Calculated properties

CaLaZn3 (Cmcm) | r2SCAN | interband ε2 (3 eV): 4.9 | interband ε2 (5 eV): 6.3
Ca2BiPdO6 (P21/c) | r2SCAN | interband ε2 (0.5 eV): 0.05 | interband ε2 (0.75 eV): 0.48 | interband ε2 (1 eV): 5.9 | interband ε2 (1.25 eV): 7.3 | interband ε2 (1.5 eV): 4.2 | interband ε2 (2 eV): 3.9
ScRhGa₂ (Cmcm) | r2SCAN | interband ε2 (0.5 eV): 49 | interband ε2 (0.75 eV): 39 | interband ε2 (1 eV): 27 | interband ε2 (1.25 eV): 18 | interband ε2 (1.5 eV): 19 | interband ε2 (2 eV): 13
ThZn₄Ga₃ (P4/mmm) | r2SCAN | interband ε2 (0.5 eV): 68 | interband ε2 (0.75 eV): 50 | interband ε2 (1 eV): 29 | interband ε2 (1.25 eV): 23 | interband ε2 (1.5 eV): 23 | interband ε2 (2 eV): 25
Nb₆MnGa (Pm3̄) | r2SCAN | interband ε2 (3 eV): 17 | interband ε2 (5 eV): 11
La3Rh2Cu4 (C2/m) | r2SCAN | interband ε2 (0.5 eV): 65 | interband ε2 (0.75 eV): 38 | interband ε2 (1 eV): 29 | interband ε2 (1.25 eV): 21 | interband ε2 (1.5 eV): 21 | interband ε2 (2 eV): 24
YPt₃B (P2₁/m) | r2SCAN | interband ε2 (3 eV): 16 | interband ε2 (5 eV): 8.7
Tl₂RhBr₆ (Fm3̄m) | r²SCAN+rVV10 | interband ε2 (3 eV): 5.7 | interband ε2 (5 eV): 9.2
Hf₅Si₃ (P6₃/mcm) | r2SCAN | interband ε2 (3 eV): 15 | interband ε2 (5 eV): 8.8
Hf₄AlSi (I422) | r2SCAN | interband ε2 (3 eV): 16 | interband ε2 (5 eV): 7.2
CuAl₂ (copper dialuminide) (Pnma) | r2SCAN | interband ε2 (0.5 eV): 94 | interband ε2 (0.75 eV): 69 | interband ε2 (1 eV): 45 | interband ε2 (1.25 eV): 30 | interband ε2 (1.5 eV): 34 | interband ε2 (2 eV): 27
MgTi₄GaC₂ (P6̄m2) | r2SCAN | interband ε2 (0.5 eV): 37 | interband ε2 (0.75 eV): 37 | interband ε2 (1 eV): 27 | interband ε2 (1.25 eV): 20 | interband ε2 (1.5 eV): 17 | interband ε2 (2 eV): 16
L11 NiCu (R3̄m) | r2SCAN | interband ε2 (0.5 eV): 78 | interband ε2 (0.75 eV): 51 | interband ε2 (1 eV): 33 | interband ε2 (1.25 eV): 28 | interband ε2 (1.5 eV): 25 | interband ε2 (2 eV): 19
ScMgRuPd (P4mm) | r2SCAN | interband ε2 (0.5 eV): 65 | interband ε2 (0.75 eV): 44 | interband ε2 (1 eV): 24 | interband ε2 (1.25 eV): 22 | interband ε2 (1.5 eV): 35 | interband ε2 (2 eV): 14
Pd4Ga3Al (R3) | r2SCAN | interband ε2 (3 eV): 12 | interband ε2 (5 eV): 6.3
CaLa2Al (P4/mmm) | r2SCAN | interband ε2 (3 eV): 8.9 | interband ε2 (5 eV): 3.5